{"compound": "Pt8In2P", "space_group": "P4/mmm", "method": "DFT (r2SCAN)", "incompressibility [GPa]": 223}
{"compound": "La4PtGa3", "space_group": "Pmm2", "method": "DFT (r2SCAN)", "incompressibility [GPa]": 57}
{"compound": "Ho5In3", "space_group": "I4/mcm", "method": "DFT (r2SCAN)", "incompressibility [GPa]": 59}
{"compound": "OsW2Te4", "space_group": "C2/m", "method": "r2SCAN+rVV10", "incompressibility [GPa]": 103}
{"compound": "Tb2Pd2In", "space_group": "P4/mbm", "method": "DFT (r2SCAN)", "incompressibility [GPa]": 93}
{"compound": "BaSrZn2Sn2", "space_group": "P-3m1", "method": "MACE-MPA-0 (machine-learned potential)", "incompressibility [GPa]": 33}
{"compound": "CdIn3GeN5", "space_group": "P2_1", "method": "DFT (r2SCAN)", "incompressibility [GPa]": 147}
{"compound": "Fe2Ga3Ge", "space_group": "Fd-3m", "method": "DFT (r2SCAN)", "incompressibility [GPa]": 91}